TiNbN2 (P-3m1); GGA-PBEsol; lowest optical phonon at the zone centre (negative if imaginary) 128.7 cm⁻¹; resistivity from phonons at 300 K (in the basal plane) 60.78 μΩ cm; resistivity from phonons at 300 K (along c) 31.62 μΩ cm; electron-phonon coupling constant λ 0.576; electrons' mean free path at 300 K 4.043 nm
LiBeSb (P4/nmm); DFT-LDA (remark: doubtful); lowest optical phonon at the zone centre (negative if imaginary) 25.16 cm⁻¹; mean electronic relative permittivity 11.52; long-wavelength refractive index (mean over directions) 3.395
TiSiC2 (No. 160); GGA-PBE; lowest optical phonon at the zone centre (negative if imaginary) 172.0 cm⁻¹
fluorite-type niobium dihydride, under uniaxial strain of -2.4% in the [001] direction; PET-OMat-S (machine-learned potential); lowest optical phonon at the zone centre (negative if imaginary) 1076 cm⁻¹